Simulation summary

PBEsol predicts that NaBaCoH6 in F-43m (+1.12% shear strain between [110] and [001]) has a calculated band gap of 1.8 eV.
r2SCAN predicts that Y₂MnRh₂ in Immm has a calculated band gap of 0.0 eV.